Calculated properties

Ta₂CSb₂ in R3̄m by r2SCAN+rVV10 => Ta–C nearest-neighbor distance 2.19 Å, Ta–Sb nearest-neighbor distance 2.97 Å